| Compound | Space group | Theory | Cell volume (hexagonal axes, 36 atoms) [Å³] |
|---|---|---|---|
| Ni₄Sb₃S₅ | R3 | MACE-MPA-0 (machine-learned potential) | 614.9 |